ScTi6Sn4 (R-3m) by r2SCAN → volume 19.7 Å³/atom